Computed values

Q: What does PET-OMat-S+D3(BJ) (machine-learned potential) give for lunar caustic (AgNO3) in R-3c?
A: The unit cell volume (hexagonal axes) is 398.9 Å³ and the number of atoms in the cell is 30.

Task: estimate the r²SCAN result for CaAgZn2 in R-3m.
Answer: cell volume V (hexagonal axes, Z = 3) 255.7 Å³ and volume per atom 21.31 Å³

Q: What does GGA-PBEsol give for monoclinic RbCN?
A: The unit cell volume (Z = 4) is 311.7 Å³.

Q: What does vdW-DF3-opt2 give for YPt5Al2 in I4/mmm?
A: The volume of the conventional unit cell is 252.4 Å³ and the number of atoms in the cell is 16.

Q: What does r²SCAN give for NbSb3O8 in P-1?
A: The conventional cell volume (12 atoms) is 162.5 Å³.

Task: estimate the r²SCAN result for LaPt4Si in Cmmm.
Answer: unit cell volume 215.6 Å³, number of atoms in the cell 12 and volume per atom 17.97 Å³

Task: estimate the r2SCAN+rVV10 result for Co6GaAl5 in Cmmm.
Answer: cell volume (Z = 2) 269.2 Å³

Q: What does r2SCAN+D3(BJ) give for Zr2TiS2Se4 in P3m1?
A: The unit cell volume (9 atoms) is 210.4 Å³.

Q: What does r2SCAN+D3(BJ) give for berndtite (stannic sulfide) in P-3m1?
A: The unit cell volume (3 atoms) is 68.64 Å³ and the volume per atom is 22.88 Å³.

Q: What does MACE-MPA-0 (machine-learned potential) give for Ca2ZnO2Cl2 in I4/mmm?
A: The unit cell volume is 233.6 Å³ and the number of formula units Z is 2.

Task: estimate the r²SCAN result for U3CS in Cm.
Answer: conventional cell volume (Z = 2) 183.7 Å³

Q: What does r²SCAN give for BaCu4Ge2 in R-3m?
A: The unit cell volume (hexagonal axes) is 377.8 Å³, the number of formula units Z is 3 and the volume per atom is 17.99 Å³.

Task: estimate the r²SCAN result for Sr12Ga4Al10O32Te in I-4.
Answer: volume of the conventional unit cell 1929 Å³ and number of formula units Z 2

Q: What does r²SCAN give for MgPt3B2 in P6222?
A: The volume of the unit cell (Z = 3) is 234.0 Å³.

Q: What does DFT-LDA give for WRuIr2 in P4/mmm?
A: The unit cell volume is 55.48 Å³ and the number of formula units Z is 1.

Task: estimate the r²SCAN result for Ca3Ag2Zn2P4 in P-3m1.
Answer: unit cell volume (11 atoms) 223.0 Å³

Task: estimate the optB86b-vdW result for Sr3As2S6 in R3c.
Answer: unit cell volume (hexagonal axes, 66 atoms) 1633 Å³

Q: What does r²SCAN give for Cs3CrH6 in Fm-3m?
A: The unit cell volume (40 atoms) is 788.8 Å³.

Q: What does r²SCAN give for ZnCdSiF8 in Cm?
A: The cell volume V is 247.1 Å³, the number of formula units Z is 2 and the volume per atom is 11.23 Å³.

Task: estimate the GGA-PBEsol result for YAl2N3 in P21/m.
Answer: cell volume (Z = 2) 127.3 Å³ and volume per atom 10.61 Å³

Task: estimate the PET-OMat-S (machine-learned potential) result for Zn5S3SeTe in Imm2.
Answer: cell volume V 452.0 Å³ and number of formula units Z 2

Q: What does SevenNet-l3i5 (machine-learned potential) give for Cu2NiBi in Fm-3m?
A: The unit cell volume is 246.8 Å³ and the number of atoms in the cell is 16.

Q: What does r2SCAN+rVV10 give for vacancy-ordered double perovskite rubidium hexabromoplatinate(IV)?
A: The volume of the conventional unit cell is 1106 Å³ and the number of atoms in the cell is 36.

Task: estimate the r2SCAN-L result for Pd2Ag2Zn in I4/mmm.
Answer: unit-cell volume 158.0 Å³ and number of atoms in the cell 10

Q: What does r²SCAN give for Y2Ag in Cmcm?
A: The cell volume (Z = 4) is 321.8 Å³.

Task: estimate the r²SCAN result for CuAu-ordered copper indium disulfide in P-4m2.
Answer: unit cell volume 84.86 Å³ and number of atoms in the cell 4

Q: What does r2SCAN+rVV10 give for PtNiSi2 in P4mm?
A: The unit-cell volume (Z = 1) is 51.93 Å³.

Q: What does HSE give for MgMo2Se4 in Fd-3m (remark: not the ground state)?
A: The unit cell volume is 1331 Å³ and the number of formula units Z is 8.

Task: estimate the r²SCAN result for Ga4AlPSb4 in Cm.
Answer: cell volume 544.8 Å³, number of formula units Z 2 and volume per atom 27.24 Å³

Task: estimate the GGA-PBEsol result for C14 TiZn2 in P63/mmc.
Answer: volume of the unit cell 172.4 Å³, number of atoms in the cell 12 and volume per atom 14.37 Å³

Task: estimate the PET-OMat-S (machine-learned potential) result for SnGe4STe2Se2 in Pm.
Answer: unit cell volume 536.9 Å³ and number of atoms in the cell 20

Task: estimate the r²SCAN result for Sc3AuZn2 in P-3m1.
Answer: volume of the unit cell 112.6 Å³, number of atoms in the cell 6 and volume per atom 18.77 Å³